compound  space group  case  theory  result
scandium titanium tin nitride (Sc3TiSn2N2)  P3m1, no. 156  -  PBEsol+DMFT  largest lasting magnetic moment of any d shell in the paramagnetic regime 0.162 μ_B; largest instantaneous d-electron local moment 1.575 μ_B; m*/m_band 1.099
TiCo2Ga intermetallic  Fm-3m, no. 225  Ru_Co defect, 1 in 16  PBEsol+DMFT  largest lasting magnetic moment of any d shell in the paramagnetic regime 0.350 μ_B; largest instantaneous d-electron local moment 1.577 μ_B
Hf5Rh4Zn intermetallic  P4/mmm, no. 123  (110) slab, 9.3 Å film  PBEsol+DMFT  largest lasting magnetic moment of any d shell in the paramagnetic regime 0.066 μ_B; largest instantaneous d-electron local moment 1.238 μ_B; m*/m_band 1.034
NiPt  P3m1  (11-20) surface, 4.0 Å film  PBEsol+DMFT  largest lasting magnetic moment of any d shell in the paramagnetic regime 0.767 μ_B; largest instantaneous d-electron local moment 1.063 μ_B
ZrTi3Fe2Al6  R3m  -  PBEsol+DMFT  largest lasting magnetic moment of any d shell in the paramagnetic regime 0.890 μ_B; largest instantaneous d-electron local moment 1.931 μ_B; m*/m_band 1.490
Nb2ZnAl3 intermetallic  R-3m, no. 166  -  PBEsol+DMFT  largest lasting magnetic moment of any d shell in the paramagnetic regime 0.055 μ_B; largest instantaneous d-electron local moment 1.744 μ_B; m*/m_band 1.097
alpha-copper(II) orthovanadate  P-1, no. 2  Sn_V defect, 1 in 4  PBEsol+DMFT  largest lasting magnetic moment of any d shell in the paramagnetic regime 0.832 μ_B; largest instantaneous d-electron local moment 0.962 μ_B
MgCuZn2O4  I-42m  at 2 GPa  PBEsol+DMFT  largest lasting magnetic moment of any d shell in the paramagnetic regime 0.945 μ_B; largest instantaneous d-electron local moment 0.976 μ_B